First-principles data

- niobium iron cobalt silicide Nb9Fe2Co2Si (space group I4/mcm, No. 140): PBE unit cell volume (Z = 4) 880.3 Å³